First-principles data

Q: What does DFT-PBEsol give for Ba1 Cl6 In1 Li1(11-20) (No. 149) (6.6 Å film)?
A: The surface electron affinity is 4.12 eV.

Task: estimate the a dielectric-dependent hybrid+SOC result for strontium titanate/silver antimonate grown on SrTiO<sub>3</sub>(001) (remark: this method failed a lab check: barrier for electrons).
Answer: CBO (AgSbO<sub>3</sub> − SrTiO<sub>3</sub>) -2.108 eV

Q: What does DFT-r2SCAN give for Au3 Ba2 In1 (No. 69)?
A: The interband ε<sub>2</sub> at 3 eV is 3.6 and the interband ε<sub>2</sub> at 5 eV is 6.1.

Task: estimate the DFT-r2SCAN result for PtCu3Zn (C2/m).
Answer: per-atom electron population of the occupied Pt(5d) states 9.3, DOS-weighted average of E − E<sub>F</sub> over occupied Pt 5d states -3.43 eV, per-atom electron population of the occupied Cu(3d) states 9.8, DOS-weighted average of E − E<sub>F</sub> over occupied Cu 3d states -2.93 eV, per-atom electron population of the occupied Zn(3d) states 10 and DOS-weighted average of E − E<sub>F</sub> over occupied Zn 3d states -7.62 eV

Q: What does an optimally tuned hybrid (PBE-based) give for Sr2AlNbO6 (Fm-3m)?
A: The optimally tuned short-range exact-exchange fraction is 25.5 % and the spread of the WF selected for tuning is 1.22 Å².

Task: estimate the DFT-r2SCAN result for Ga1 Mn3 V2 (No. 65).
Answer: interband ε<sub>2</sub> at 0.5 eV 37, interband ε<sub>2</sub> at 0.75 eV 24, interband ε<sub>2</sub> at 1 eV 19, interband ε<sub>2</sub> at 1.25 eV 20, interband ε<sub>2</sub> at 1.5 eV 20 and interband ε<sub>2</sub> at 2 eV 20

Q: What does DFT-r2SCAN give for As1 O1 Sr1 Ti1 (No. 186)?
A: The Ti magnetic moment is 0.52 μB and the As magnetic moment is -0.03 μB.

Task: estimate the DFT-r2SCAN result for La3Mg4Pt4 (Immm) (remark: metallic, and in good metals electrons carry most of the heat).
Answer: Pugh's ratio B/G 3.32, longitudinal sound velocity v<sub>L</sub> 3.51 km/s, v<sub>t</sub> 1.63 km/s, average elastic wave velocity v<sub>m</sub> 1.83 km/s, Debye characteristic temperature 193 K and κ<sub>L</sub>,min 0.47 W/m-K

Q: What does DFT-r2SCAN give for neodymium metaborate (No. 15)?
A: The conduction-band density-of-states effective mass is 7.1 mₑ, the CB effective density of states at 300 K is 4.7e+20 cm^-3, the gap to the next-higher conduction band is 0.29 eV, the hole effective mass m<sub>p</sub>* is 2.4 mₑ, the m*<sub>DOS</sub>,h is 4.0 mₑ and the N<sub>v</sub> at 300 K is 2e+20 cm^-3.

Task: estimate the DFT-HSE06 result for Pd3Ni3Ge2Si (P-62m) (remark: doubtful: it includes the strain energy of another functional's geometry).
Answer: E<sub>f</sub> -0.63 eV/atom

Task: estimate the GW (G0W0@r2SCAN) result for Al1 O3 Rb3 (No. 12).
Answer: calculated min. direct gap 5.43 eV, spectral weight of the quasiparticle peak at the VBM 0.77, renormalisation factor Z at the conduction-band minimum 0.86, calculated band gap with SOC 5.43 eV and calculated lowest direct bandgap including spin-orbit interaction 5.43 eV

Task: estimate the DFT-r2SCAN result for B7 Mo3 Y1 (No. 62).
Answer: yttrium 4d density of states at the Fermi energy per eV per yttrium atom 0.19, molybdenum 4d density of states at the Fermi energy per eV per molybdenum atom 0.57 and boron 2p density of states at the Fermi energy per eV per boron atom 0.086

Task: estimate the DFT (LDA) result for Hf1 S4 Sn1 (No. 164).
Answer: electron effective mass 0.52 mₑ

Q: What does G0W0+BSE give for C1 N4 Si2 (No. 41) (+0.75% shear strain between [001] and [100])?
A: The binding energy E<sub>b</sub> of the lowest-energy direct exciton is 1.554 eV and the RI at 589 nm (incl. excitons) is 1.850.

Q: What does DFT-r2SCAN give for Cu5 Sn1 (No. 12)?
A: The C11 is 196 GPa, the C12 is 129 GPa, the C13 is 98.9 GPa, the C22 is 158 GPa, the C23 is 125 GPa and the C33 is 171 GPa.

Q: What does r2SCAN with HSE06 band edges give for magnesium incorporated on the aluminum sublattice (Mg<sub>Al</sub>) in ordered CuAlTe<sub>0.5</sub>S<sub>1.5</sub> (No. 5) (in the growth that favours it most)?
A: The defect formation energy at the valence band maximum (q = 0) is 1.52 eV and the defect formation energy at the valence band maximum (q = -1) is 1.63 eV.

Task: estimate the r2SCAN+rVV10 result for (NH4)2Zn2P6O18·8H2O (P-1).
Answer: compression modulus 40 GPa

Task: estimate the r2SCAN+rVV10 with HSE06 band edges result for the cesium peroxide (010)/gallium antimonide (111)A interface.
Answer: VBO (CsO − GaSb) -1.53 eV and CBO (CsO − GaSb) 1.08 eV

Task: estimate the HSE06+SOC result for In1 Mo3 Se3 (No. 176).
Answer: undoped thermopower S at 600 K with relaxation time inversely proportional to the DOS -4 μV/K and undoped thermopower S at 900 K with relaxation time inversely proportional to the DOS -2 μV/K

Q: What does DFT-r2SCAN give for Ba2EuNbO6 (Fm-3m)?
A: The average partial charge on barium by Bader partitioning is 1.59 e, the average partial charge on europium by Bader partitioning is 2.05 e, the average partial charge on niobium by Bader partitioning is 2.87 e and the average partial charge on oxygen by Bader partitioning is -1.35 e.

Task: estimate the DFT-r2SCAN result for Cu1 Y1 Zr1 (No. 129).
Answer: volume per atom 22.6 Å³ per atom

Q: What does r2SCAN+rVV10 give for the PtIn<sub>2</sub>(110)/silver aluminum telluride (101) interface (remark: this method failed a lab check: work of separation)?
A: The work of separation W<sub>sep</sub> is 0.896 J/m².

Task: estimate the DFT-r2SCAN result for Cr5B3 (I4/mcm).
Answer: average linear thermal expansivity at T = 300 K 6.0 10⁻⁶/K, mean α<sub>L</sub> (300–1000 K) 7.4 10⁻⁶/K, coefficient of thermal expansion at 300 K in the full quasiharmonic approximation 6.1 10⁻⁶/K, electronic contribution to the thermal expansion coefficient 0.1 10⁻⁶/K, Gruneisen constant at 300 K 1.57 and isochoric temperature derivative of pressure at 300 K 5.4 MPa/K
Experimentally, it has a linear thermal expansion coefficient of 13.7 10⁻⁶/K (300 to 1300 K).

Q: What does DFT-r2SCAN give for Al2 Pt2 Y1 (No. 129)?
A: The hyperbolic spectral bandwidth Δ(ħω) is 0.00 eV and the mean ε2 over 800–2500 nm (interband only, no Drude term) is 43.